Te2SeO7 (Pmn21), Mn on Te's site, in equilibrium with the phases into which the crystal would decompose
functional: r2SCAN+rVV10 with HSE06 band edges
remark: further charges may be stable
midgap formation energy: 1.21 eV

1T-SnSe2, temperature: 600, bands: hse06, doping: 19
functional: r2SCAN's bands fitted to HSE06's (with spin-orbit coupling)
HSE06+SOC band gap of the bands used (negative for band overlap): 1.07 eV

NiIr2Nb (Cmcm, #63)
functional: DFT-PBEsol
heat of formation: -0.50 eV per atom

Mg4ScY3 (P4/mmm, #123)
functional: DFT-r2SCAN
average QTAIM charge of Y: 1.00 e
average QTAIM charge of Sc: 0.88 e
average QTAIM charge of Mg: -0.97 e